{"formula": "GdBaO3", "sg": "R-3c, no. 167", "xc": "r2SCAN", "formation energy [eV atom⁻¹]": -2.94}
{"formula": "Al2Fe2Bi2O9", "sg": "Pbam, no. 55", "xc": "r2SCAN+U", "formation energy [eV atom⁻¹]": -2.15}
{"formula": "Au6AgHf", "sg": "C2/m, no. 12", "xc": "r2SCAN", "Hf 5d partial density of states at the Fermi level per eV per Hf atom": 1.04, "Ag 4d partial density of states at the Fermi level per eV per Ag atom": 0.048, "Au 5d partial density of states at the Fermi level per eV per Au atom": 0.091}
{"formula": "Au2TlP", "sg": "I-42d", "xc": "r2SCAN+rVV10 shifted to the HSE06 gap", "refractive index extrapolated to infinite wavelength": 4.36, "ε_inf": 19.0, "refractive index at 589 nm": 4.06, "long-wavelength Δn": 0.589, "Δn(589 nm)": 1.187, "energy at which direct absorption first reaches 1 per micrometre [eV]": 1.04}